Sc-Pt-Be compound ScPt6Be3 (P63mc, No. 186) | r²SCAN | unit cell volume: 275.2 Å³ | number of atoms in the cell: 20